Formula & Symmetry & Functional & Reflectance at 450 nm [%] & Reflectance at 550 nm [%] & Reflectance at 633 nm [%] & Reflectance at 650 nm [%] \\
\hline
Ti$_{8}$PdZn$_{3}$ & P4/mmm & r2SCAN & 52 & 60 & 60 & 60 \\
YSc & Pmma & r2SCAN & 58 & 53 & 54 & 53 \\